First-principles data

Crystal, Space group, Theory, Result
AcPtGe3, "I4mm, tetragonal", r²SCAN+rVV10, shear modulus 51 GPa; Young's modulus 131 GPa
2H-MoSeS, P63mc, r²SCAN+rVV10, shear modulus 37.6 GPa; Young's modulus 91.8 GPa; Poisson ratio 0.22; density 5.95 g/cm³; hydrostatic bulk modulus 40.7 GPa; universal anisotropy index 4.5
LaCoAsO6, "C2, monoclinic", r²SCAN+U, shear modulus 65.4 GPa; Young's modulus 173 GPa; Poisson ratio 0.32; density 5.65 g/cm³; hydrostatic bulk modulus 162 GPa; universal anisotropy index 1.2
SrIrTeO6, "P312, trigonal", DFT (r2SCAN), shear modulus 46.1 GPa; Young's modulus 121 GPa; Poisson ratio 0.31; density 6.51 g/cm³; hydrostatic bulk modulus 94.2 GPa; universal anisotropy index 0.92
Y4Mg, I4/mmm, DFT (r2SCAN), shear modulus 24.1 GPa; Young's modulus 60.4 GPa; Poisson ratio 0.25; density 4.05 g/cm³; hydrostatic bulk modulus 40.6 GPa; universal anisotropy index 2.3
Y2TaIr3, "P63/mmc, hexagonal", DFT (r2SCAN), shear modulus 72.3 GPa; Young's modulus 192 GPa; Poisson ratio 0.33; density 13.8 g/cm³; hydrostatic bulk modulus 189 GPa; universal anisotropy index 1.0
Ca2Pd2Cu, "Immm, orthorhombic", DFT (r2SCAN), shear modulus 29.3 GPa; Young's modulus 77.6 GPa; Poisson ratio 0.32; density 5.77 g/cm³; hydrostatic bulk modulus 71.9 GPa; universal anisotropy index 0.72
Y6Mg5Sn, Cmmm, DFT (r2SCAN), shear modulus 29.3 GPa; Young's modulus 73.2 GPa; Poisson ratio 0.25; density 3.94 g/cm³; hydrostatic bulk modulus 48.5 GPa; universal anisotropy index 2.5
C11H11CuNO7, P-1, r²SCAN+rVV10, shear modulus 10.0 GPa; Young's modulus 26.1 GPa; Poisson ratio 0.31; density 1.94 g/cm³; hydrostatic bulk modulus 16.5 GPa; universal anisotropy index 4.2
Rb3Cu5Se5, P4/nmm, r²SCAN+rVV10, shear modulus 17 GPa; Young's modulus 44 GPa
Y4CuSeS2, "P2/m, monoclinic", DFT (r2SCAN), shear modulus 41.3 GPa; Young's modulus 106 GPa; Poisson ratio 0.28; density 5.21 g/cm³; hydrostatic bulk modulus 81.3 GPa; universal anisotropy index 1.3
La2Ru2In, "C2/c, monoclinic", DFT (r2SCAN), shear modulus 30.1 GPa; Young's modulus 79.5 GPa; Poisson ratio 0.32; density 8.27 g/cm³; hydrostatic bulk modulus 66.4 GPa; universal anisotropy index 0.68
Zr2MoIn, "P4/mmm, tetragonal", DFT (r2SCAN), shear modulus 47.7 GPa; Young's modulus 127 GPa; Poisson ratio 0.33; density 7.98 g/cm³; hydrostatic bulk modulus 121 GPa; universal anisotropy index 0.19
TiTaWMo, "F-43m, cubic", DFT (r2SCAN), shear modulus 54.5 GPa; Young's modulus 151 GPa; Poisson ratio 0.38; density 13 g/cm³; hydrostatic bulk modulus 218 GPa; universal anisotropy index 0.11
Li7CaBi, "P3m1, trigonal", r²SCAN+rVV10, shear modulus 11 GPa; Young's modulus 28 GPa
Ti2Ni3PdAl2, "P-4m2, tetragonal", DFT (r2SCAN), shear modulus 55.8 GPa; Young's modulus 152 GPa; Poisson ratio 0.36; density 6.82 g/cm³; hydrostatic bulk modulus 179 GPa; universal anisotropy index 1.1